Calculated properties

Co1 Rh3 (space group P63/mmc), H at an interstitial site by r²SCAN => change of the cell's net moment with one H atom added 0.10 μB, net moment lost on adding one H atom -0.10 μB